DFT results

## stishovite (silica)
Kwant, on bands from HSE06 with spin-orbit coupling results
remark: or less
peak forward tunnelling current: -6 log₁₀ of A/cm²
tunnelling current at a reverse bias of 0.3 V: -6 log₁₀ of A/cm²